LAK run on Pb2SnGe (space group No. 115) finished: unit-cell volume = 153.5 Å³, number of formula units Z = 1
r2SCAN run on RuBe2H6 (space group No. 12) finished: unit-cell volume (Z = 2) = 139.9 Å³
r2SCAN run on MoIr3Co2 (space group No. 2) (remark: doubtful) finished: conventional cell volume (6 atoms) = 80.61 Å³
PBEsol run on Sr2MgAu (space group No. 123) finished: volume of the unit cell = 122.5 Å³, number of formula units Z = 1
PET-OMat-S (machine-learned potential) run on PbCdSeTe (space group No. 160) finished: conventional cell volume (hexagonal axes) = 351.8 Å³, number of atoms in the cell = 12, volume per atom = 29.32 Å³
r2SCAN run on HfTaAsP (space group P-6m2) finished: unit cell volume (8 atoms) = 142.2 Å³
r2SCAN run on Mg2TaNb3N6 (space group No. 12) finished: unit cell volume = 249.4 Å³, number of atoms in the cell = 24, volume per atom = 10.39 Å³
r2SCAN run on β-strontium cyanamide (space group No. 166) finished: unit cell volume (hexagonal axes, Z = 3) = 207.0 Å³
r²SCAN+rVV10 run on Y8SbAs3Te4 (space group No. 166) finished: unit cell volume (hexagonal axes, Z = 3) = 1313 Å³, volume per atom = 27.35 Å³
PBEsol run on magnesium aluminate spinel (space group No. 227) finished: conventional cell volume = 532.5 Å³, number of formula units Z = 8, volume per atom = 9.509 Å³
r²SCAN+rVV10 run on Cs2LiYI6 (space group No. 225) finished: unit cell volume (Z = 4) = 1670 Å³, volume per atom = 41.74 Å³
r²SCAN+rVV10 run on Li2In4S5 (space group P-3m1) finished: unit-cell volume = 260.4 Å³, number of atoms in the cell = 11
PET-OMat-S (machine-learned potential) run on delta-molybdenum mononitride (space group No. 186) finished: volume of the conventional unit cell (16 atoms) = 161.9 Å³, volume per atom = 10.12 Å³
r²SCAN+rVV10 run on Tl3LaAc2Te6 (space group No. 12) finished: volume of the conventional unit cell = 934.3 Å³, number of atoms in the cell = 24, volume per atom = 38.93 Å³
PET-OMAD-S (machine-learned potential) run on Rb3KMg2Pb2 (space group No. 6) finished: conventional cell volume (8 atoms) = 336.5 Å³
LDA run on MgB2GeO6 (space group No. 148) finished: cell volume V (hexagonal axes, 30 atoms) = 255.6 Å³